First-principles data

SrTeSe₃ [Pnma]
functional: r²SCAN and r²SCAN+rVV10
remark: has imaginary modes
electronic permittivity: 20.6
refractive index: 4.54
birefringence: 1.739
reflectance below the gap: 0.408
electronic polarisability: 27.9 Å³ per formula unit
highest polar longitudinal frequency: 215 cm-1

CaGe₂O₅ [Pbam]
functional: HSE06
electronic permittivity: 3.48
lowest optical vibration at Γ: 123 cm⁻¹
highest vibration at Γ, with the longitudinal shift: 807 cm⁻¹